Simulation summary

The (100) surface of IrBiS in Pca2₁ (6.1 Å film) was studied in HSE06, where its surface electron affinity equals 4.10 eV.

Within r2SCAN+U, the (01-12) surface of Co2GeO4 in R-3m (ending in Ge over Co2O4, from the bulk band edges) is found to have a surface electron affinity of 3.00 eV.

The (001) surface of anorpiment (As2S3) in P-1 (ending in S over As, S, As, S and S, from the bulk band edges) was studied in r2SCAN+rVV10, where its surface electron affinity equals 3.69 eV.

Within HSE06, the (100) surface of SnGeS3 in P21/c (ending in S over Ge, from the bulk band edges) is found to have a surface electron affinity of 3.69 eV.